First-principles data

[HSE] Ca2H2O in P-3m1: total magnetic moment = 0.00 μB per formula unit
[r2SCAN+rVV10] Rb5I4Br in I4/m: total magnetic moment = 0.00 μB per formula unit
[r2SCAN+rVV10] CdMg2O3 in P-3m1: total magnetic moment = 0.00 μB per formula unit
[GGA-PBEsol] Co2Pt2Fe3Mn in Pmmm (remark: doubtful; another spin order may be lower): total magnetic moment = 15.30 μB per formula unit
[r²SCAN] Zr2Co2Zn in Immm: total magnetic moment = 0.00 μB per formula unit
[DFT-LDA] Ni3Pt in I4/mmm: total magnetic moment = 2.29 μB per formula unit
[r²SCAN] PaEu2O4Cl in P4/mmm (remark: the magnetic order is undecided): total magnetic moment = 14.0 μB per formula unit
[r²SCAN] Sr3Sn in P63/m: total magnetic moment = 0.00 μB per formula unit
[r²SCAN] In2PtSr in Cmcm: total magnetic moment = 0.00 μB per formula unit
[r²SCAN] CaV2O6 in C2/m: total magnetic moment = 0.00 μB per formula unit
[OFR2] Ni2Pt2Pd2Fe3 in Cm (remark: another spin order may be lower): total magnetic moment = 11.92 μB per formula unit
[r2SCAN+rVV10] NbAgI6 in C222_1: total magnetic moment = 0.00 μB per formula unit
[SCAN] BeBa2P2 in Ibam: total magnetic moment = 0.00 μB per formula unit
[r2SCANh] CaSnO3 in R-3: total magnetic moment = 0.00 μB per formula unit
[r²SCAN] Zn3Ag2Ba in P6/mmm: total magnetic moment = 0.00 μB per formula unit
[r²SCAN] NiTi3Si3 in C2/m: total magnetic moment = 0.00 μB per formula unit